According to r2SCAN, CsCuHfS<sub>3</sub> (space group Cmcm) has a Cu quadrupolar coupling magnitude of 3.89 MHz, a highest zero-field quadrupole resonance frequency of the Cu nuclei of 1.96 MHz, a main component V<sub>zz</sub> of the EFG tensor at Hf of 6.13 ×10²¹ V/m², an EFG asymmetry (Hf) of 0.29, a Hf quadrupolar coupling magnitude of 499 MHz and a highest zero-field quadrupole resonance frequency of the Hf nuclei of 106 MHz.
At the r2SCAN level, La<sub>4</sub>AgZn<sub>3</sub> (space group P4/mmm) shows a wavelength at the reflectance minimum of 560 nm and a reflectivity at the dip wavelength of 59 %.
According to r2SCAN, TaV<sub>5</sub>W<sub>6</sub> (space group Immm) has an atomic volume of 15 Å3/atom.
At the r²SCAN+rVV10 level, C21H12 (space group R3c) shows an energy above the hull (EAH) of 208 meV atom⁻¹, a cohesion energy of 5.66 eV/atom and a mass per unit volume of 1.51 g/cm^3.
According to HSE06, a lithium-for-calcium substitution (Li<sub>Ca</sub>) in heidornite (Na<sub>2</sub>Ca<sub>3</sub>B<sub>5</sub>O<sub>8</sub>(SO<sub>4</sub>)<sub>2</sub>(OH)<sub>2</sub>Cl) (crystallographic site 4e, x/a = 0, y/b = 0.39, z/c = 0.25) (remark: further charges may be stable) has a (0/-1) level relative to the valence band maximum of 0.83 eV and a (0/-1) level's depth below the conduction band minimum of 6.68 eV.
At the r2SCAN level, Nb<sub>6</sub>GeSb (space group Pm-3) (remark: metallic, and in good metals electrons carry most of the heat) shows a Pugh's ductility index (B/G) of 2.65, a longitudinal wave velocity of 5.57 km s⁻¹, a transverse sound velocity of 2.79 km s⁻¹, an average sound velocity of 3.13 km s⁻¹, a Debye characteristic temperature of 357 K and an amorphous limit of the lattice thermal conductivity of 0.91 W m⁻¹ K⁻¹.
At the r2SCAN level, CaTiSi2O7 (space group C2) shows a density-of-states mass of conduction electrons of 12 m₀, an effective density of states for electrons at room temperature of 1e+21 cm⁻³, an energy separation to the next conduction band of 0.10 eV, a hole effective mass m<sub>p</sub>* of 3.1 m₀, a DOS effective mass m*<sub>DOS</sub> (holes) of 3.6 m₀ and an effective density of states in the valence band at room temperature of 1.7e+20 cm⁻³.
At the r2SCAN level, Ti<sub>2</sub>Pt<sub>2</sub>GeSi (space group R3m) shows an effective mass of electrons of 0.57 m₀.
According to r2SCAN, crystalline Ti<sub>3</sub>NbN<sub>4</sub>/a-HfSiO<sub>4</sub>, interfacial oxygen 4.5 nm⁻² (remark: a learned potential made the glass; this method failed its lab check) has a gate electrode EWF of 5.497 eV.
At the DSH+SOC level, RbIn<sub>2</sub>TlSe<sub>4</sub> (space group P-6m2) shows a calculated minimum direct energy gap of 1.816 eV.
At the r2SCAN level, YRhZn (space group Pnma) shows a phonon energy at 50% accumulation of the 77 K electrical resistivity of 11 meV.
At the r2SCAN level, RhGa<sub>2</sub>Ge (space group Cmcm) shows a second-order elastic constant C<sub>44</sub> of 52.0 GPa and a second-order elastic constant C<sub>55</sub> of 59.6 GPa.
At the r²SCAN+U level, BaSmFe<sub>2</sub>O<sub>5</sub> (space group P4/mmm) shows a main component V<sub>zz</sub> of the EFG tensor at Ba of 8.46 ×10²¹ V/m², an EFG asymmetry (Ba) of 0.00, a Ba quadrupolar coupling magnitude of 48.3 MHz, a highest zero-field quadrupole resonance frequency of the Ba nuclei of 24.1 MHz, a main component V<sub>zz</sub> of the EFG tensor at Fe of -1.06 ×10²¹ V/m² and an EFG asymmetry (Fe) of 0.00.
According to r²SCAN shifted to the HSE06 gap, Fr<sub>2</sub>ZnFe(CN)<sub>6</sub> (space group Fm-3m) has a n(0) of 1.78, an ion-clamped dielectric constant of 3.18, a refractive index at 589 nm of 1.81, an Abbe number of 41, a direct absorption edge (α = 1 μm⁻¹) of 6.04 eV and a calculated absorption onset relative to the band gap of 0.32 eV.
According to G₀W₀@r²SCAN (with r²SCAN's spin-orbit coupling added), wurtz-stannite Ag<sub>2</sub>CdSiS<sub>4</sub> has a calculated direct QP gap (G₀W₀+SOC) of 2.39 eV and a calculated difference between the direct and fundamental band gaps (G0W0+SOC) of 0.00 eV.
At the r²SCAN+rVV10 level, Fm-3m Co2MnSi(110) on Pm-3m KZnF3(110) shows a closest atomic contact across the interface of 2.00 Å and an interfacial dipole of 0.396 eV.